DFT results

crystal	space group	method	vibrational entropy (50 K) [J/(mol K)]	vibrational entropy (100 K) [J/(mol K)]	vibrational entropy (200 K) [J/(mol K)]	vibrational entropy (298 K) [J/(mol K)]	vibrational entropy (600 K) [J/(mol K)]	vibrational entropy (1000 K) [J/(mol K)]
Ca2MnAs2	Ibam	r²SCAN	17.0	58.0	126.5	172.0	257.0	320.0
KPdPS4	P4_2/mnm	r2SCAN+rVV10	35.0	82.6	160.3	217.0	329.7	417.2
CsCa(NO2)3	R3	r²SCAN	38	108	216	289	442	569
KLiHfF6	P-31c	r²SCAN	33.3	88.2	183.6	254.7	398.7	510.3
CaAl4Te7	Pmn2_1	r2SCAN+rVV10	85	197	356	463	665	816
CdZn4O5	I-4m2	r²SCAN	27	75	165	239	394	517
EuIr4In2Ge4	I-42m	r²SCAN	48	150	304	405	592	730
CaMg2P2	P-3m1	r²SCAN	5.0	28.5	83.0	125.0	207.0	269.5
HgZn3Te4	Pmn21	r2SCAN+rVV10	68.8	155.2	275.2	350.4	488.0	588.8
ZrV2Se4	Cm	r²SCAN	19.6	73.5	166.6	230.3	348.6	436.8
YMg2Cr3S8	R-3m	r²SCAN	21	85	234	350	580	753
Ca4P2O	I4/mmm	r²SCAN	15.4	60.2	142.8	202.3	317.8	405.3